DFT results

At the DFT-r2SCAN level, tetragonal Ag2Ti (space group #129) shows an imaginary part of the interband dielectric function at 0.5 eV of 48, an imaginary part of the interband dielectric function at 0.75 eV of 39, an imaginary part of the interband dielectric function at 1 eV of 39, an imaginary part of the interband dielectric function at 1.25 eV of 31, an imaginary part of the interband dielectric function at 1.5 eV of 26 and an imaginary part of the interband dielectric function at 2 eV of 29.

At the DFT-r2SCAN level, AuInSn2 (space group Cmcm) shows a spectral width of the indefinite-permittivity range of 0.00 eV and a mean interband ε″ (800–2500 nm) of 73.

At the DFT-r2SCAN level, monoclinic TaMgLaSrO6 (space group #7) shows a Fröhlich α (electrons) of 4.14, an Eb (electron polaron) of 297 meV, an effective mass of the electron polaron of 5.7 m_e and an average ħω_LO of 67 meV.

According to r²SCAN+rVV10 with HSE06 band edges, Mn replacing Ge (Mn_Ge) in triclinic Tl2GeSe3 (space group #2) has a N_unpaired (q = +1) of 2, a N_unpaired (q = 0) of 3, a N_unpaired (q = -1) of 4 and a N_unpaired (q = -2) of 5.